Simulation summary

When Au2ReCl8 (P-1) is calculated with r2SCAN+rVV10, the density of states at the Fermi energy including spin-orbit interaction is 0.46 per eV per atom.

When SnPdCa (P4/nmm, No. 129) is calculated with r2SCAN, the density of states within about 0.2 eV of the Fermi energy is 0.597 states/eV per atom.